Simulation summary

Q: What does optB86b-vdW give for brizziite (sodium antimonate)?
A: The unit cell volume (hexagonal axes, Z = 6) is 396.6 Å³.

Task: estimate the rVV10 result for thorium oxysulfide (ThOS) (space group P4/nmm).
Answer: unit cell volume (6 atoms) 110.1 Å³

Task: estimate the DFT (PBE) result for TiZr₂NbSi₄ (space group Pmmm).
Answer: unit cell volume (Z = 1) 133.3 Å³

Q: What does r2SCAN meta-GGA give for Na3U2HfN6 (space group C2/m)?
A: The unit cell volume is 338.6 Å³, the number of formula units Z is 2 and the volume per atom is 14.11 Å³.

Q: What does r2SCAN meta-GGA give for LuNiAs (space group P6₃/mmc)?
A: The unit cell volume is 205.4 Å³ and the number of formula units Z is 4.

Task: estimate the r2SCANh result for Ba₈Sr₈ThTi₁₅O₄₈ (space group Imm2).
Answer: unit cell volume 2042 Å³ and number of formula units Z 2

Task: estimate the PET-OMat-S (machine-learned potential) result for Au₂Al (space group Cmc2₁).
Answer: unit cell volume 210.0 Å³ and number of formula units Z 4

Q: What does DFT (PBEsol) give for La₆Sb₂AsTe₃ (space group C2/m)?
A: The unit cell volume (Z = 2) is 772.7 Å³ and the volume per atom is 32.20 Å³.

Q: What does DFT (PBEsol) give for SrPb₂SnTe₃S (space group Pm)?
A: The unit cell volume is 257.1 Å³ and the number of atoms in the cell is 8.

Task: estimate the MACE-MPA-0 (machine-learned potential) result for CaTa₇O₉ (space group P4/mmm).
Answer: unit cell volume 218.7 Å³ and number of atoms in the cell 17

Q: What does GFN1-xTB (tight binding) give for 39R-silicon carbide (space group R3m)?
A: The unit cell volume (hexagonal axes, Z = 39) is 880.3 Å³.

Task: estimate the OFR2 result for Ni₂In (space group Fd3̄m).
Answer: unit cell volume (Z = 8) 322.1 Å³ and volume per atom 13.42 Å³

Task: estimate the PBEsol+D3 result for GaAl2P3 (space group P3m1).
Answer: unit cell volume (6 atoms) 121.6 Å³

Q: What does PBEsol+D3(BJ) give for CsZnBi (space group P4/nmm)?
A: The unit cell volume (Z = 2) is 189.5 Å³.

Task: estimate the r2SCAN meta-GGA result for LaZn₂Ga (space group P6₃/mmc).
Answer: unit cell volume (8 atoms) 166.8 Å³

Task: estimate the DFT (PBEsol) result for SrZrPdTe3 (space group P21/m).
Answer: unit cell volume (Z = 2) 321.9 Å³

Q: What does r2SCAN meta-GGA give for Zn4TiMo3O12 (space group Cm)?
A: The unit cell volume (80 atoms) is 876.8 Å³ and the volume per atom is 10.96 Å³.

Task: estimate the DFT (PBEsol) result for TiNi₂Sn (space group Fm3̄m).
Answer: unit cell volume (Z = 4) 220.3 Å³ and volume per atom 13.77 Å³

Task: estimate the DFT (PBEsol) result for CdInGa4 (space group I-4m2).
Answer: unit cell volume 244.6 Å³ and number of formula units Z 2

Task: estimate the r2SCAN meta-GGA result for BaC4O4 (space group I4/mcm).
Answer: unit cell volume (Z = 4) 504.0 Å³

Task: estimate the vdW-DF-C09 result for Cu3AsSe4 (space group P-43m).
Answer: unit cell volume 173.5 Å³, number of atoms in the cell 8 and volume per atom 21.68 Å³

Q: What does HSE06 hybrid DFT give for TaMo₃N₄ (space group P3̄m1)?
A: The unit cell volume (Z = 1) is 79.79 Å³.

Task: estimate the r2SCAN+U result for vanadium dioxide (VO₂) (space group P6₃/mmc).
Answer: unit cell volume 509.6 Å³ and number of atoms in the cell 18

Q: What does DFT (PBEsol) give for CaMg₂S₃ (space group P3̄m1)?
A: The unit cell volume (6 atoms) is 113.9 Å³.